Simulation summary

CaCdW2O8 (I-4) | DFT (r2SCAN) | unit cell volume (24 atoms) 305.3 Å³
FePt (iron platinum) (R-3m) | SevenNet-l3i5 (machine-learned potential) | volume of the conventional unit cell (hexagonal axes) 85.92 Å³ | number of atoms in the cell 6
TaWMoN3 (R3) | hybrid DFT (HSE06) | conventional cell volume (hexagonal axes, Z = 3) 183.4 Å³ | volume per atom 10.19 Å³
LaAlFe2O6 (R32) | MACE-MPA-0 (machine-learned potential) | volume of the unit cell (hexagonal axes) 349.0 Å³ | number of formula units Z 3
BaAg2Ga (R-3m) | PET-MAD-S 1.6 (machine-learned potential) | volume of the conventional unit cell (hexagonal axes, 12 atoms) 316.0 Å³ | volume per atom 26.33 Å³
BaCu2(BO3)2 (I-42m) | r²SCAN+U | conventional cell volume 600.6 Å³ | number of atoms in the cell 44
Sr2PbO3 (Cm) | DFT (r2SCAN) | unit cell volume 209.8 Å³ | number of formula units Z 2 | volume per atom 17.48 Å³
ZrPdSi2 (P4/mmm) | DFT (PBE) | cell volume 63.63 Å³ | number of atoms in the cell 4